Simulation summary

1. AgMo (space group Cmmm): DFT (LDA) unit cell volume (Z = 2) 61.62 Å³
2. HfAuAl (space group F-43m): DFT-r2SCAN unit cell volume 244.2 Å³, number of atoms in the cell 12